Calculated properties

Task: estimate the DFT-r2SCAN result for Pb2HgNpO8 (Cmmm).
Answer: absolute value of the spin moment μ_S at the Np site (SOC included) 0.92 Bohr magnetons

Q: What does r2SCAN+rVV10 give for monolayer phosphorene on Os(10-10) (remark: the sheet didn't stay whole)?
A: The ideal work of separation (unrelaxed) is 5.127 J/m², the interlayer spacing at the contact is 1.766 Å, the WF of the contact is 5.207 eV and the vacuum level shift on adding the 2D layer is -0.461 eV.

Q: What does DFT-r2SCAN give for YCuAgSi2 (I-4m2)?
A: The real part of the dielectric constant at a wavelength of 633 nm is 0.01 and the ε″(633 nm) is 17.

Task: estimate the r2SCANh result for ordered In0.5Ga0.5N (P3m1) (uniaxial strain ε = -3% along [0001]).
Answer: volume 13 Å^3/atom

Q: What does r2SCAN+rVV10 with HSE06 band edges give for a mercury-on-tellurium antisite defect (Hg(Te)) in BeHg2Te3 (Cmc21) (under growth conditions most conducive to the defect, on the 4a site at (0, 0.37, 0.84)) (remark: further charges may be stable)?
A: The defect formation energy at mid-gap is 1.61 eV.

Q: What does MS2 give for SnGa2MgN4 (Pmm2) (remark: doubtful: it includes the strain energy of another functional's geometry)?
A: The energy relative to the I-42m ordering is 42.10 meV per atom.

Q: What does r2SCAN+rVV10 give for C9H10AgClN6O4 (P-1)?
A: The conduction-band effective mass is 8.60 m_0.

Task: estimate the r2SCAN + SOC result for NbS2Br2 (P-1).
Answer: intrinsic Seebeck coefficient at 900 K with DOS scattering -728 μV/K

Q: What does DFT-r2SCAN give for Pt6UY (P4/mmm)?
A: The D(E_F) is 0.62 per eV per atom.

Task: estimate the DFT-r2SCAN result for NbCr3Cu2S8 (C2).
Answer: average partial charge on copper by Bader partitioning 0.62 e, average partial charge on chromium by Bader partitioning 1.40 e, average partial charge on niobium by Bader partitioning 2.04 e and average partial charge on sulfur by Bader partitioning -0.93 e

Task: estimate the DFT-r2SCAN result for Ca3B2S6 (C2/c).
Answer: conduction-band effective mass 1.80 m_0

Q: What does DFT-r2SCAN give for FeZr3 (C2/m)?
A: The Zr 4d orbital occupancy per atom is 3.1, the occupied Zr 4d band centre relative to E_F is -1.60 eV, the Fe 3d orbital occupancy per atom is 6.9 and the occupied Fe 3d band centre relative to E_F is -2.01 eV.

Task: estimate the r2SCAN+U result for PuCoSrO5 (C2/c).
Answer: N_v at room temperature 9e+20 cm^-3, energy separation to the next valence band of the same spin 0.00 eV and ΔE to VB top of opposite spin 0.23 eV

Task: estimate the r2SCAN+rVV10 result for the CaSnO3(010) [Pnma]/Ba2MgWO6(100) [Fm-3m] interface.
Answer: work per unit area to separate the interface into two free surfaces 2.77 J/m², shortest film–substrate distance 2.03 Å and dipole potential step across the interface 2.45 eV

Q: What does r2SCAN + SOC give for C14H14N2O2S (P-1)?
A: The magnitude of the valence-band spin splitting is 0.00 meV, the valence-band linear Rashba/Dresselhaus spin-splitting coefficient is 0.00 eV Å, the CB spin splitting is 0.00 meV and the k-linear conduction-band spin-splitting coefficient is 0.00 eV Å.

Q: What does optB86b-vdW give for a silicon-for-antimony substitution (Si(Sb)) (next to 6 Te) in ordered Sb2S1.5Se0.5Te (Cm) (1 out of 12) (remark: doubtful: it includes the strain energy of another functional's geometry)?
A: The substitution energy E_sub is 0.6 eV.